Computed values

We ran r2SCAN+rVV10 and r2SCAN on Ca<sub>2</sub>CdAs<sub>2</sub> (Cmc2<sub>1</sub>) and found that its elastic stiffness C11 is 121 GPa, its elastic stiffness C12 is 36.3 GPa, its elastic stiffness C13 is 29.6 GPa, its elastic stiffness C22 is 90.4 GPa, its elastic stiffness C23 is 33.3 GPa and its elastic stiffness C33 is 52.8 GPa.
We ran r2SCAN meta-GGA on Hf<sub>2</sub>TiAl (P4/mmm) and found that its volume is 19.0 Å3/atom.
When NaPbBrF2 (P4mm) is calculated with r2SCAN meta-GGA, the occupation n_2p per F atom is 5.7 and the DOS-weighted average of E − E<sub>VBM</sub> over occupied F 2p states is -2.98 eV.
When YbNiIr (Imma) is calculated with r2SCAN meta-GGA, the interband contribution to ε<sub>2</sub> at 3 eV is 13 and the interband contribution to ε<sub>2</sub> at 5 eV is 6.6.